Q: What does r²SCAN with HSE06 band edges give for C incorporated on the O sublattice in Cu2 Mg1 O4 (space group I41/a, #88) (reservoirs: phases into which the host would decompose) (remark: further charges may be stable)?
A: The formation energy in the +3 charge state with the Fermi level at the valence band maximum is 4.23 eV, the formation energy in the +2 charge state with the Fermi level at the valence band maximum is 5.41 eV and the formation energy in the +1 charge state with the Fermi level at the valence band maximum is 6.53 eV.

Task: estimate the DFT (r2SCAN) result for La1 Pt2 Sb1 Sn1 (space group P4/nmm, #129).
Answer: N_5d(EF) of La in states/(eV·La atom) 0.50, N_4f(EF) of La in states/(eV·La atom) 0.11, N_5d(EF) of Pt in states/(eV·Pt atom) 0.21, N_5s(EF) of Sn in states/(eV·Sn atom) 0.081, N_5p(EF) of Sn in states/(eV·Sn atom) 0.22 and N_5s(EF) of Sb in states/(eV·Sb atom) 0.036

Task: estimate the HSE06 + spin-orbit coupling result for holes in RbZn4P3 (space group P4/mmm).
Answer: S (600 K, doping 1e+18 cm⁻³) 666 μV K⁻¹, S (600 K, doping 1e+19 cm⁻³) 468 μV K⁻¹, S (600 K, doping 1e+20 cm⁻³) 273 μV K⁻¹ and S (600 K, doping 1e+21 cm⁻³) 99 μV K⁻¹

Q: What does optB88-vdW give for an atomically thin sheet of Mo1 Re1 Se6 Ta1 (space group Cm, #8) (2 layers thick)?
A: The cleavage energy Ecl is 0.42 J/m².

Task: estimate the r²SCAN+rVV10 with HSE06 band edges result for cubic MgSe(100) on top of rhombohedral BaTiO3(11-20).
Answer: ΔEv (MgSe relative to BaTiO3) 2.85 eV and ΔEc (MgSe relative to BaTiO3) 1.72 eV

Q: What does r²SCAN+U+rVV10 give for Ag1 I8 Mn3 (space group C2/m, #12)?
A: The m(Ag) is -0.16 μB.

Q: What does hybrid DFT (HSE06) give for In1 S6 Sc3 (space group R3, #146)?
A: The computed smallest valence-to-conduction band separation at the same k-point is 2.83 eV and the computed SOC-corrected band gap is 2.38 eV.

Q: What does r²SCAN+rVV10 give for Ru1 Se2 Y4 (space group Cmcm, #63)?
A: The bare intraband plasma frequency ħω_p is 1.78 eV, the lowest bare plasma energy over all polarisations is 1.27 eV, the lowest plasmon frequency is 15.78 eV, the fraction of incident sunlight absorbed by an opaque specimen is 55 %, the T_vis of a 10 nm film is 39 % and the hyperbolic bandwidth is 0.00 eV.